First-principles data

compound; method; remark; result
Sb on ZnS(110); r2SCAN with HSE06 band edges; "this method failed a lab check: a barrier's change between two contacts on one III–V crystal; this method failed a lab check: a barrier's change between two nitrides or other such compounds on Si or Ge"; "Ec − EF at the interface 1.39 eV; EF − Ev at the interface 1.97 eV"
cubic RuAl(100)/monoclinic Ga2O3(100) Schottky contact; r2SCAN+rVV10 with HSE06 band edges; this method failed a lab check: a barrier's change between two metals on one substrate; "Ec − EF at the interface -0.123 eV; EF − Ev at the interface 4.29 eV"
α-Ga2O3(11-20) contacted by MgRh; r2SCAN with HSE06 band edges; this method failed its lab check; "Ec − EF at the interface 2.05 eV; EF − Ev at the interface 2.57 eV"
AgMg(110) on ZrO2(210) (polar orthorhombic hafnia structure); r2SCAN+rVV10 with HSE06 band edges; -; Ec − EF at the interface 1.10 eV
Sb(0001)/CaCO3(10−14) stack; r2SCAN+rVV10 with HSE06 band edges; -; Ec − EF at the interface 3.85 eV
Ga0.7Ta0.3O1.8/GaN gate stack; r2SCAN with hybrid band edges; "a learned potential made the glass; this method failed a lab check: barrier for electrons"; conduction band discontinuity (insulator relative to the semiconductor) 1.28 eV
cubic Pt(100)/orthorhombic SrHfO3(010) Schottky contact, coincidence cell 2; r2SCAN+rVV10 with HSE06 band edges; this method failed a lab check: a barrier's change between two metals on one substrate; "Ec − EF at the interface 3.20 eV; EF − Ev at the interface 2.54 eV"
cubic Au(110)/orthorhombic K2S3(100) Schottky contact, coincidence cell 2; r2SCAN+rVV10 with HSE06 band edges; this method failed a lab check: a barrier's change between two metals on one substrate; "Ec − EF at the interface 1.12 eV; EF − Ev at the interface 1.25 eV"
Fm-3m Cu(110) on R3c BaB2O4(11-20); r2SCAN+rVV10 with HSE06 band edges; this method failed a lab check: a barrier's change between two metals on one substrate; "Ec − EF at the interface 2.33 eV; EF − Ev at the interface 4.39 eV"
P42/mnm TaO2(100) on P4/nmm LaOCl(001); r2SCAN+rVV10 with HSE06 band edges; this method failed a lab check: a barrier's change between two metals on one substrate; "Ec − EF at the interface 1.79 eV; EF − Ev at the interface 3.81 eV"
diamond(111) contacted by Mo3Si; r2SCAN with HSE06 band edges; this method failed its lab check; "Ec − EF at the interface 4.18 eV; EF − Ev at the interface 1.12 eV"
Er3Si5 on Si(001), with segregated H; r2SCAN with HSE06 band edges; "this method failed its lab check; 4f levels left out"; "Ec − EF at the interface 0.19 eV; EF − Ev at the interface 0.93 eV"
hexagonal V2GaC(0001)/orthorhombic LaYO3(110) Schottky contact; r2SCAN+rVV10 with HSE06 band edges; this method failed a lab check: a barrier's change between two metals on one substrate; "Ec − EF at the interface 1.99 eV; EF − Ev at the interface 4.36 eV"
orthorhombic NiSi(001)/cubic Sc2O3(110) Schottky contact; r2SCAN+rVV10 with HSE06 band edges; this method failed a lab check: a barrier's change between two metals on one substrate; "Ec − EF at the interface 1.40 eV; EF − Ev at the interface 4.28 eV"
hexagonal YCu5(11-21)/orthorhombic BeAl2O4(010) Schottky contact; r2SCAN+rVV10 with HSE06 band edges; this method failed a lab check: a barrier's change between two metals on one substrate; "Ec − EF at the interface 3.28 eV; EF − Ev at the interface 5.13 eV"
Fm-3m Al(100) on Fm-3m LiF(100); r2SCAN+rVV10 with HSE06 band edges; this method failed a lab check: a barrier's change between two metals on one substrate; "Ec − EF at the interface 6.21 eV; EF − Ev at the interface 5.64 eV"
hexagonal WN(0001)/orthorhombic BaCO3(100) Schottky contact; r2SCAN+rVV10 with HSE06 band edges; this method failed a lab check: a barrier's change between two metals on one substrate; "Ec − EF at the interface 2.57 eV; EF − Ev at the interface 3.70 eV"
P6322 Ni3N(10-11) on P63mc InN(10-10); r2SCAN+rVV10 with HSE06 band edges; this method failed a lab check: a barrier's change between two metals on one substrate; "Ec − EF at the interface -0.509 eV; EF − Ev at the interface 1.19 eV"
NbH2 on Ge(110); r2SCAN with HSE06 band edges; this method failed its lab check; "Ec − EF at the interface 0.52 eV; EF − Ev at the interface 0.13 eV"
In(101) on CdF2(110) (fluorite structure); r2SCAN+rVV10 with HSE06 band edges; -; Ec − EF at the interface 0.23 eV
Fm-3m Pt(100) on I41/amd Mg2NF(001); r2SCAN+rVV10 with HSE06 band edges; this method failed a lab check: a barrier's change between two metals on one substrate; "Ec − EF at the interface 2.07 eV; EF − Ev at the interface 1.60 eV"
TiSi2(021) (Cmcm)/cubic BN(110) Schottky contact; r2SCAN+rVV10 with HSE06 band edges; this method failed a lab check: a barrier's change between two metals on one substrate; "Ec − EF at the interface 2.86 eV; EF − Ev at the interface 2.93 eV"
rhombohedral Pt3Te4(0001)/hexagonal InN(10-10) Schottky contact; r2SCAN+rVV10 with HSE06 band edges; this method failed a lab check: a barrier's change between two metals on one substrate; "Ec − EF at the interface -0.65 eV; EF − Ev at the interface 1.33 eV"
hexagonal Mg(10-10)/orthorhombic ZnSiN2(100) Schottky contact; r2SCAN+rVV10 with HSE06 band edges; this method failed a lab check: a barrier's change between two metals on one substrate; "Ec − EF at the interface 2.45 eV; EF − Ev at the interface 2.43 eV"